Calculated properties

| crystal | symmetry | case | method | remark | result |
|---|---|---|---|---|---|
| PdBa2F6 | #64 | - | r2SCAN meta-GGA | - | C11 92.9 GPa; C12 49.1 GPa; C13 48.9 GPa; C22 75.2 GPa; C23 52.0 GPa; C33 75.4 GPa |
| CuTa4P | #124 | - | r2SCAN meta-GGA | - | main component Vzz of the EFG tensor at Ta 10.4 ×10²¹ V/m²; asymmetry parameter of the electric field gradient at Ta 0.18; size of the Ta NMR quadrupolar coupling CQ 795 MHz; highest-frequency Ta NQR line 170 MHz; main component Vzz of the EFG tensor at Cu 0.67 ×10²¹ V/m²; asymmetry parameter of the electric field gradient at Cu 0.00 |
| Cu4SiP8 | #88 | (100) surface plane, P termination above Cu, from the bulk band edges | HSE06 hybrid DFT | - | surface ionization potential 5.3 eV |
| Cu2TeSe3 | #9 | - | r2SCAN meta-GGA | - | C44 18.7 GPa; C55 8.4 GPa; C66 27.8 GPa; C15 3.3 GPa; C25 -5.1 GPa; C35 -7.3 GPa |
| SrZn2As2 | P-3m1 | Zn on Sr's site, in the growth that favours it most | r2SCAN with HSE06 band edges | further charges may be stable | defect formation enthalpy with the Fermi energy at midgap 0.61 eV |
| Pb3Li2Se4 | #12 | - | r2SCAN shifted to the HSE06 gap + spin-orbit coupling | - | calculated absorption threshold measured from the band-gap energy 0.13 eV; lowest photon energy with direct absorption coefficient α_dir ≥ 10 μm⁻¹ 1.61 eV; direct contribution to the absorption coefficient at 589 nm 27 per μm; ideal solar cell efficiency for a 0.5 μm thick absorber with direct absorption only 30.0 % |
| HfZr3Co4Fe4In4 | P-43m | - | mBEEF | - | calculated lowest direct bandgap 0.215 eV |
| C2H5KN3O4PS | #2 | neutral vacancy on the S sublattice, S-rich | r2SCAN+rVV10 | - | unrelaxed defect formation energy 1.90 eV; change in total magnetic moment 0.0 μ_B |
| PdTa2 | #139 | - | AM05 | - | lowest optical phonon frequency at Γ (imaginary shown as negative) 97.34 1/cm |
| WV2O6 | #136 | - | r2SCAN+U | - | total magnetic moment per atom 0.0 μ_B/atom |
| Pd4VHf5 | #65 | - | DFT (PBEsol) | - | density of states N(E) averaged over approximately EF ± 0.4 eV 0.855 states/eV per atom; spin polarization ratio near the Fermi energy -6.70 %; shear modulus (VRH average) 56.65 GPa; Young's modulus E in the Hill approximation 149.8 GPa; maximum phonon frequency at Γ (simulation cell) 206.6 1/cm; max. atomic spin moment ms 1.587 μ_B |
| InZr3B4 | #47 | - | HSE06 hybrid DFT | - | Debye characteristic temperature from elastic data 556.9 K |